Calculated properties

Calculations on Mg<sub>3</sub>NiO<sub>4</sub> in Cmmm, No. 65 with r2SCAN+U yield an elastic constant (C11) of 354 GPa, an elastic constant (C12) of 100 GPa, an elastic constant (C13) of 75.8 GPa, an elastic constant (C22) of 332 GPa, an elastic constant (C23) of 101 GPa and an elastic constant (C33) of 358 GPa. Calculations on LiReBr6 in C2/m with r2SCAN+rVV10 yield a states at the Fermi level of 0.45 per eV per atom. Calculations on Ba<sub>4</sub>N<sub>4</sub>V in P-1, No. 2 with HSE06+SOC yield a undoped Seebeck coefficient (third, 300 K) of -411 μV/K, a undoped Seebeck coefficient (third, 600 K) of -308 μV/K and a undoped Seebeck coefficient (third, 900 K) of -264 μV/K. Calculations on In<sub>2</sub>LiMgPd<sub>2</sub> in P-3m1, No. 164 with r²SCAN yield a plasma frequency of 6.10 eV, a rms Fermi velocity of 9.87 ×10⁵ m/s, a resistivity times mean free path of 13.4 ×10⁻¹⁶ Ω m², a lowest plasma frequency of 6.01 eV, a highest plasma frequency of 6.15 eV and a resistivity times mean free path along best axis of 13.3 ×10⁻¹⁶ Ω m². Calculations on La<sub>2</sub>O<sub>5</sub>Sc<sub>2</sub> in Imma, No. 74 with r²SCAN yield a volume of 15 Å³ per atom. With r2SCAN shifted to the HSE06 gap, we obtain for BaK<sub>2</sub>O<sub>4</sub>Ru in I-4m2, No. 119 a refractive index at 589 nm (across c) of 2.13 and a refractive index at 589 nm (along c) of 1.72. With r²SCAN, we obtain for the (101) face of ZnTiN<sub>2</sub> (zinc titanium nitride) in I-42d, No. 122 (terminated by half a layer of N, with Zn beneath) an outer atoms move out from slab middle (N) of -0.12 Å. Calculations on SrLa2In2 in P4/mbm with r²SCAN yield a magnetisation of 0.069 T and a spin polarisation at Fermi level of -2 %. Calculations on MgCd2Sn2Se5 in R3m with r²SCAN yield a volume of 24 Å³ per atom. Calculations on Au<sub>4</sub>BaLa in I-4m2, No. 119 with r²SCAN yield a field gradient Vzz (Ba) of 1.48 ×10²¹ V/m², a field gradient's asymmetry (Ba) of 0.00, a quadrupole coupling size (Ba) of 8.46 MHz, a highest NQR line (Ba) of 4.23 MHz, a field gradient Vzz (La) of 4.21 ×10²¹ V/m² and a field gradient's asymmetry (La) of 0.00. With r2SCAN+rVV10, we obtain for C<sub>12</sub>H<sub>11</sub>IN<sub>2</sub>O in P-1, No. 2 an energy above hull of 231 meV/atom, a cohesive energy of 4.97 eV/atom, a density of 1.93 g/cm³ and a formation energy with spin-orbit coupling of -0.078 eV/atom. Calculations on Fe<sub>2</sub>RaSe<sub>4</sub> in I4/m, No. 87 with r2SCAN+rVV10 yield a rms displacement along one axis at 0 K (Ra) of 0.045 Å, a rms displacement along one axis at 0 K (Fe) of 0.045 Å and a rms displacement along one axis at 0 K (Se) of 0.047 Å.